Calculations on p-type carriers in CuHg2AlS4 (space group I-4, no. 82) with r2SCAN + spin-orbit coupling (remark: The undoped crystal's own electrons and holes change the coefficient by 10 μV/K or more up to 10¹⁹ per cm³ at 600 K and up to 10²⁰ at 900 K, and the second set's often at heavier doping and lower temperature too. Those values, of which some even have their sign reversed, hang on the gap, and on giving electrons and holes the same relaxation time. r2SCAN usually makes a gap too narrow. HSE06 gives these bands a gap of 1.33 eV) yield a Seebeck coefficient α for a doping density of 1e+18/cm³ at 600 K of 131 μV K⁻¹, a Seebeck coefficient α for a doping density of 1e+19/cm³ at 600 K of 528 μV K⁻¹, a Seebeck coefficient α for a doping density of 1e+20/cm³ at 600 K of 347 μV K⁻¹ and a Seebeck coefficient α for a doping density of 1e+21/cm³ at 600 K of 169 μV K⁻¹.
Calculations on CB electrons in Sr2CdAs2 (space group Cmc2_1, no. 36) with r2SCAN + spin-orbit coupling yield a Seebeck coefficient α for a doping density of 1e+18/cm³ at 600 K of -340 μV K⁻¹, a Seebeck coefficient α for a doping density of 1e+19/cm³ at 600 K of -161 μV K⁻¹ and a Seebeck coefficient α for a doping density of 1e+20/cm³ at 600 K of -66 μV K⁻¹.
Calculations on holes in AlN (space group R3m) with r2SCAN + spin-orbit coupling yield a Seebeck coefficient α for a doping density of 1e+18/cm³ at 600 K of 764 μV K⁻¹, a Seebeck coefficient α for a doping density of 1e+19/cm³ at 600 K of 566 μV K⁻¹, a Seebeck coefficient α for a doping density of 1e+20/cm³ at 600 K of 371 μV K⁻¹ and a Seebeck coefficient α for a doping density of 1e+21/cm³ at 600 K of 194 μV K⁻¹.
Calculations on CB electrons in Ca4P2Se (space group Fd-3m, no. 227) with HSE06 + spin-orbit coupling yield a Seebeck coefficient α for a doping density of 1e+18/cm³ at 600 K of -480 μV K⁻¹, a Seebeck coefficient α for a doping density of 1e+19/cm³ at 600 K of -286 μV K⁻¹ and a Seebeck coefficient α for a doping density of 1e+20/cm³ at 600 K of -117 μV K⁻¹.
With r2SCAN + spin-orbit coupling, we obtain for p-type carriers in ThNiSn (space group F-43m, no. 216) (remark: The undoped crystal's own electrons and holes change the coefficient by 10 μV/K or more up to 10¹⁹ per cm³ at 300 K, up to 10²⁰ at 600 K and up to 10²⁰ at 900 K, and the second set's often at heavier doping and lower temperature too. Those values, of which some even have their sign reversed, hang on the gap, and on giving electrons and holes the same relaxation time. HSE06 gives these bands a gap of 0.20 eV) a Seebeck coefficient α for a doping density of 1e+18/cm³ at 600 K of -16 μV K⁻¹, a Seebeck coefficient α for a doping density of 1e+19/cm³ at 600 K of 32 μV K⁻¹, a Seebeck coefficient α for a doping density of 1e+20/cm³ at 600 K of 191 μV K⁻¹ and a Seebeck coefficient α for a doping density of 1e+21/cm³ at 600 K of 93 μV K⁻¹.